Calculated properties

Pd2NiTe2 [Ibam, #72] / r²SCAN+rVV10 / unit cell volume 366.8 Å³ / number of formula units Z 4
HfTi2Te [P4/mmm, #123] / DFT (r2SCAN) / unit cell volume 76.56 Å³ / number of formula units Z 1 / volume per atom 19.14 Å³
LiAlTe2 [P3m1, #156] / PET-OMat-S (machine-learned potential) / unit cell volume (4 atoms) 108.0 Å³ / volume per atom 27.01 Å³
MgCd2STe2 [P3m1, #156] / DFT (PBEsol) / unit cell volume 181.3 Å³ / number of atoms in the cell 6
Ga2SeS2 [I4_1md, #109] / r²SCAN+rVV10 / unit cell volume (20 atoms) 486.4 Å³ / volume per atom 24.32 Å³
Ba2Cu2VF12 [P-1, #2] / r²SCAN+U / unit cell volume 229.0 Å³ / number of atoms in the cell 17
MgTaN2 [R-3m] / hybrid DFT (HSE06) / unit cell volume (hexagonal axes, Z = 3) 123.6 Å³
MoSTe [Cm, #8] / PET-OMat-S+D3(BJ) (machine-learned potential) / unit cell volume (12 atoms) 254.0 Å³